Ti2Ir5Ge (Pbam, no. 55); r2SCAN meta-GGA; Ti 3d projected DOS at the Fermi level (states/eV per Ti atom): 0.21; Ir 5d projected DOS at the Fermi level (states/eV per Ir atom): 0.44; Ge 4s projected DOS at the Fermi level (states/eV per Ge atom): 0.011; Ge 4p projected DOS at the Fermi level (states/eV per Ge atom): 0.092
PdSe (palladium(II) selenide) (P42/mmc, no. 131); r2SCAN meta-GGA; Pd 4d projected DOS at the Fermi level (states/eV per Pd atom): 0.18; Se 4p projected DOS at the Fermi level (states/eV per Se atom): 0.18
YRh2Sn (Fm-3m, no. 225); r2SCAN meta-GGA; Y 4d projected DOS at the Fermi level (states/eV per Y atom): 0.30; Rh 4d projected DOS at the Fermi level (states/eV per Rh atom): 0.56; Sn 5s projected DOS at the Fermi level (states/eV per Sn atom): 0.026; Sn 5p projected DOS at the Fermi level (states/eV per Sn atom): 0.37
Y5PtAu4 (P4/mmm, no. 123); r2SCAN meta-GGA; Y 4d projected DOS at the Fermi level (states/eV per Y atom): 0.62; Pt 5d projected DOS at the Fermi level (states/eV per Pt atom): 0.22; Au 5d projected DOS at the Fermi level (states/eV per Au atom): 0.081
Ba4Y2Cu5PdO14 (Fmmm); r2SCAN+U; Ba 5d projected DOS at the Fermi level (states/eV per Ba atom): 0.025; Y 4d projected DOS at the Fermi level (states/eV per Y atom): 0.006; Cu 3d projected DOS at the Fermi level (states/eV per Cu atom): 0.12; Pd 4d projected DOS at the Fermi level (states/eV per Pd atom): 0.84; O 2p projected DOS at the Fermi level (states/eV per O atom): 0.20
Sc3TiPt4 (I4/mmm); r2SCAN meta-GGA; Sc 3d projected DOS at the Fermi level (states/eV per Sc atom): 0.60; Ti 3d projected DOS at the Fermi level (states/eV per Ti atom): 1.81; Pt 5d projected DOS at the Fermi level (states/eV per Pt atom): 0.29
FeNiPt (Amm2); r2SCAN meta-GGA; Fe 3d projected DOS at the Fermi level (states/eV per Fe atom): 0.74; Ni 3d projected DOS at the Fermi level (states/eV per Ni atom): 0.52; Pt 5d projected DOS at the Fermi level (states/eV per Pt atom): 0.24
Zn3Ga7 (C2/m, no. 12); r2SCAN meta-GGA; Zn 3d projected DOS at the Fermi level (states/eV per Zn atom): 0.011; Ga 4s projected DOS at the Fermi level (states/eV per Ga atom): 0.12; Ga 4p projected DOS at the Fermi level (states/eV per Ga atom): 0.25
LaMg6Zn4 (P-6m2, no. 187); r2SCAN meta-GGA; La 5d projected DOS at the Fermi level (states/eV per La atom): 0.79; La 4f projected DOS at the Fermi level (states/eV per La atom): 0.090; Zn 3d projected DOS at the Fermi level (states/eV per Zn atom): 0.003
Sr3In4Bi4 (Immm); r2SCAN+rVV10; Sr 4d projected DOS at the Fermi level (states/eV per Sr atom): 0.13; In 5s projected DOS at the Fermi level (states/eV per In atom): 0.13; In 5p projected DOS at the Fermi level (states/eV per In atom): 0.24; Bi 6s projected DOS at the Fermi level (states/eV per Bi atom): 0.038; Bi 6p projected DOS at the Fermi level (states/eV per Bi atom): 0.18
La2FePt3As4 (P-4m2); r2SCAN meta-GGA; La 5d projected DOS at the Fermi level (states/eV per La atom): 0.47; La 4f projected DOS at the Fermi level (states/eV per La atom): 0.10; Fe 3d projected DOS at the Fermi level (states/eV per Fe atom): 1.35; Pt 5d projected DOS at the Fermi level (states/eV per Pt atom): 0.23; As 4s projected DOS at the Fermi level (states/eV per As atom): 0.033; As 4p projected DOS at the Fermi level (states/eV per As atom): 0.24
BaPtAuZn2 (I4mm, no. 107); r2SCAN meta-GGA; Ba 5d projected DOS at the Fermi level (states/eV per Ba atom): 0.63; Pt 5d projected DOS at the Fermi level (states/eV per Pt atom): 0.22; Au 5d projected DOS at the Fermi level (states/eV per Au atom): 0.064; Zn 3d projected DOS at the Fermi level (states/eV per Zn atom): 0.006
Ti3InN (Cmmm, no. 65); r2SCAN meta-GGA; Ti 3d projected DOS at the Fermi level (states/eV per Ti atom): 0.96; In 5s projected DOS at the Fermi level (states/eV per In atom): 0.022; In 5p projected DOS at the Fermi level (states/eV per In atom): 0.21; N 2p projected DOS at the Fermi level (states/eV per N atom): 0.040
ScIr4Zn8 (I4/mmm); r2SCAN meta-GGA; Sc 3d projected DOS at the Fermi level (states/eV per Sc atom): 0.96; Ir 5d projected DOS at the Fermi level (states/eV per Ir atom): 0.45; Zn 3d projected DOS at the Fermi level (states/eV per Zn atom): 0.015
beta-zirconium; r2SCAN meta-GGA; Zr 4d projected DOS at the Fermi level (states/eV per Zr atom): 1.48
ScMnGe (P-62m); r2SCAN meta-GGA; Sc 3d projected DOS at the Fermi level (states/eV per Sc atom): 0.82; Mn 3d projected DOS at the Fermi level (states/eV per Mn atom): 0.73; Ge 4s projected DOS at the Fermi level (states/eV per Ge atom): 0.009; Ge 4p projected DOS at the Fermi level (states/eV per Ge atom): 0.11
Sr4RhBr3 (P2/c, no. 13); r2SCAN+rVV10; Sr 4d projected DOS at the Fermi level (states/eV per Sr atom): 0.26; Rh 4d projected DOS at the Fermi level (states/eV per Rh atom): 0.029; Br 4p projected DOS at the Fermi level (states/eV per Br atom): 0.027
Ti2Fe2IrPdAl2 (P-4m2, no. 115); r2SCAN meta-GGA; Ti 3d projected DOS at the Fermi level (states/eV per Ti atom): 0.30; Fe 3d projected DOS at the Fermi level (states/eV per Fe atom): 0.59; Ir 5d projected DOS at the Fermi level (states/eV per Ir atom): 0.25; Pd 4d projected DOS at the Fermi level (states/eV per Pd atom): 0.14; Al 3p projected DOS at the Fermi level (states/eV per Al atom): 0.15
BaCa5Zn6 (Cmmm, no. 65); r2SCAN meta-GGA; Ba 5d projected DOS at the Fermi level (states/eV per Ba atom): 1.08; Ca 3d projected DOS at the Fermi level (states/eV per Ca atom): 0.66; Zn 3d projected DOS at the Fermi level (states/eV per Zn atom): 0.005
Zr6FeGe2 (P-62m, no. 189); r2SCAN meta-GGA; Zr 4d projected DOS at the Fermi level (states/eV per Zr atom): 0.94; Fe 3d projected DOS at the Fermi level (states/eV per Fe atom): 0.73; Ge 4s projected DOS at the Fermi level (states/eV per Ge atom): 0.011; Ge 4p projected DOS at the Fermi level (states/eV per Ge atom): 0.14
Th2OsAg (P21/m, no. 11); r2SCAN meta-GGA; Th 6d projected DOS at the Fermi level (states/eV per Th atom): 0.69; Th 5f projected DOS at the Fermi level (states/eV per Th atom): 0.17; Os 5d projected DOS at the Fermi level (states/eV per Os atom): 0.20; Ag 4d projected DOS at the Fermi level (states/eV per Ag atom): 0.038
VCrMn (I4mm); r2SCAN meta-GGA; V 3d projected DOS at the Fermi level (states/eV per V atom): 0.25; Cr 3d projected DOS at the Fermi level (states/eV per Cr atom): 0.13; Mn 3d projected DOS at the Fermi level (states/eV per Mn atom): 0.12
IrIn3F (Cmmm, no. 65); r2SCAN+rVV10; Ir 5d projected DOS at the Fermi level (states/eV per Ir atom): 0.18; In 5s projected DOS at the Fermi level (states/eV per In atom): 0.036; In 5p projected DOS at the Fermi level (states/eV per In atom): 0.35; F 2p projected DOS at the Fermi level (states/eV per F atom): 0.043
MgHfPd2Bi2 (I-42d); r2SCAN meta-GGA; Hf 5d projected DOS at the Fermi level (states/eV per Hf atom): 0.085; Pd 4d projected DOS at the Fermi level (states/eV per Pd atom): 0.004; Bi 6s projected DOS at the Fermi level (states/eV per Bi atom): 0.005; Bi 6p projected DOS at the Fermi level (states/eV per Bi atom): 0.008
Sc2Rh2Ga3Ge (Cm, no. 8); r2SCAN meta-GGA; Sc 3d projected DOS at the Fermi level (states/eV per Sc atom): 0.74; Rh 4d projected DOS at the Fermi level (states/eV per Rh atom): 0.43; Ga 4s projected DOS at the Fermi level (states/eV per Ga atom): 0.031; Ga 4p projected DOS at the Fermi level (states/eV per Ga atom): 0.31; Ge 4s projected DOS at the Fermi level (states/eV per Ge atom): 0.026; Ge 4p projected DOS at the Fermi level (states/eV per Ge atom): 0.25
SrAg4Au (F-43m, no. 216); r2SCAN meta-GGA; Sr 4d projected DOS at the Fermi level (states/eV per Sr atom): 0.50; Ag 4d projected DOS at the Fermi level (states/eV per Ag atom): 0.052; Au 5d projected DOS at the Fermi level (states/eV per Au atom): 0.031
CaLaCu10 (Pmmm, no. 47); r2SCAN meta-GGA; Ca 3d projected DOS at the Fermi level (states/eV per Ca atom): 0.42; La 5d projected DOS at the Fermi level (states/eV per La atom): 1.16; La 4f projected DOS at the Fermi level (states/eV per La atom): 0.081; Cu 3d projected DOS at the Fermi level (states/eV per Cu atom): 0.12
Hf6ZnGa2 (P-62m, no. 189); r2SCAN meta-GGA; Hf 5d projected DOS at the Fermi level (states/eV per Hf atom): 0.94; Zn 3d projected DOS at the Fermi level (states/eV per Zn atom): 0.031; Ga 4s projected DOS at the Fermi level (states/eV per Ga atom): 0.017; Ga 4p projected DOS at the Fermi level (states/eV per Ga atom): 0.23
SrYMg2Au4 (R-3m, no. 166); r2SCAN meta-GGA; Sr 4d projected DOS at the Fermi level (states/eV per Sr atom): 0.66; Y 4d projected DOS at the Fermi level (states/eV per Y atom): 0.97; Au 5d projected DOS at the Fermi level (states/eV per Au atom): 0.050
ZnRu2O6 (P321, no. 150); r2SCAN meta-GGA; Zn 3d projected DOS at the Fermi level (states/eV per Zn atom): 0.017; Ru 4d projected DOS at the Fermi level (states/eV per Ru atom): 0.18; O 2p projected DOS at the Fermi level (states/eV per O atom): 0.090
Sc2ReB6 (Pbam, no. 55); r2SCAN meta-GGA; Sc 3d projected DOS at the Fermi level (states/eV per Sc atom): 0.18; Re 5d projected DOS at the Fermi level (states/eV per Re atom): 0.92; B 2p projected DOS at the Fermi level (states/eV per B atom): 0.091
Zr4CoNiBi2 (Pm, no. 6); r2SCAN meta-GGA; Zr 4d projected DOS at the Fermi level (states/eV per Zr atom): 0.77; Co 3d projected DOS at the Fermi level (states/eV per Co atom): 0.42; Ni 3d projected DOS at the Fermi level (states/eV per Ni atom): 0.58; Bi 6s projected DOS at the Fermi level (states/eV per Bi atom): 0.008; Bi 6p projected DOS at the Fermi level (states/eV per Bi atom): 0.12